Calculations on the mercury aluminum telluride Hg3Al2Te6 in C2 with r2SCAN+rVV10 yield a cell volume of 728.2 Å³ and a number of atoms in the cell of 22.
Calculations on the lead niobium oxide PbNb2O6 in C2/m with GGA-PBEsol yield a cell volume of 264.5 Å³ and a number of atoms in the cell of 18.